First-principles data

K2NiF4-type strontium orthotitanate was studied in GGA-PBEsol, where its conventional cell volume equals 187.2 Å³ and its number of atoms in the cell equals 14.

PbMoCSn [P3m1, #156] was studied in GGA-PBE, where its conventional cell volume (4 atoms) equals 85.43 Å³.

BaMnSO2 [P4/mmm] was studied in PET-OMat-S (machine-learned potential), where its conventional cell volume equals 84.62 Å³ and its number of formula units Z equals 1.

Within OFR2, Nb2Ru3Al [Cmmm] is found to have a conventional cell volume (Z = 2) of 177.3 Å³ and a volume per atom of 14.77 Å³.

rock salt tin monosulfide [Fm-3m, #225] was studied in LAK, where its conventional cell volume equals 211.5 Å³, its number of formula units Z equals 4 and its volume per atom equals 26.44 Å³.

Sc5In2N7 [I-4m2, #119] was studied in GGA-PBEsol, where its conventional cell volume equals 408.2 Å³ and its number of atoms in the cell equals 28.

zinc ferrite [P4_122, #91] was studied in r2SCAN+U, where its conventional cell volume (28 atoms) equals 297.9 Å³.

SnGa4Sb2Se [I-42m, #121] was studied in HSE06+D3, where its conventional cell volume (16 atoms) equals 428.2 Å³.